First-principles data

| Compound | Symmetry | Case | Theory | Remark | Result |
|---|---|---|---|---|---|
| wurtz-kesterite Ag₂CdSnS₄ | - | - | r²SCAN+rVV10 | - | bulk modulus divided by modulus of rigidity 4.69; longitudinal speed of sound 3.93 km/s; shear wave velocity 1.60 km/s; Debye-averaged speed of sound 1.81 km/s; Debye temperature 186 K; κ_min 0.47 W/m·K |
| tetragonal lithium gallium aluminum selenide (Li₂GaAlSe₄) | I-4 | - | r2SCAN | - | ω_max 401 cm⁻¹; highest zone-center longitudinal optical phonon frequency 401 cm⁻¹; mean vibrational frequency 212 cm⁻¹; equivalent Debye temperature for the first phonon frequency moment 407 K; widest phononic band gap 54 cm⁻¹; ZPVE 39.4 meV atom⁻¹ |
| hexagonal rhenium osmium nitride (Re₃OsN) | P-6m2 | - | r2SCAN | - | modulus of rigidity 230 GPa; elastic modulus (E) 583 GPa |
| MgP2O6 | C2/c | Zn on Mg's site, site 4c at 0.25 0.25 0, in the growth that favours it most | r²SCAN with HSE06 band edges | - | formation energy E_f of the defect with charge 0 for a Fermi level at the top of the valence band 0.10 eV; formation energy E_f of the defect with charge -1 for a Fermi level at the top of the valence band 8.47 eV; formation energy E_f of the defect with charge -2 for a Fermi level at the top of the valence band 15.88 eV |
| Sc₂Te₂.₆₈₈Se₀.₃₁₂ | Fddd | configurationally random alloy | r²SCAN+rVV10 | - | ΔHf -1.49 eV per atom |
| hexagonal titanium gold carbide (Ti₂AuC) | P6₃/mmc | - | PBEsol | without LO-TO splitting | highest optical phonon frequency at Γ 636 cm⁻¹ |
| Ca2CoAuN | P4/mmm | - | r²SCAN+SOC | - | orbital magnetic moment of cobalt with spins along c 0.053 μ_B; Co orbital moment for magnetization along the a axis 0.053 μ_B |
| hexagonal vanadium gold carbide (V₄AuC₃) | P6₃/mmc | - | r2SCAN | - | nearest-neighbour V–C distance 1.98 angstrom; nearest-neighbour V–Au distance 2.84 angstrom |